Crystal & Space group & Method & Result \\
\hline
Zr4TcZn3 & P4/mmm & r2SCAN meta-GGA & unit cell volume 146.1 Å³; number of atoms in the cell 8 \\
BaPbF$_{6}$ & R$\bar{3}$m & r2SCAN+SOC & unit cell volume (hexagonal axes, 24 atoms) 380.2 Å³; volume per atom 15.84 Å³ \\
CaLa$_{2}$Ga$_{3}$ & P4/mmm & HSE06 hybrid DFT & unit cell volume 156.5 Å³; number of atoms in the cell 6 \\
Na$_{3}$YBr$_{6}$ & Fm$\bar{3}$m & MACE-MPA-0 (machine-learned potential) & unit cell volume 1446 Å³; number of atoms in the cell 40 \\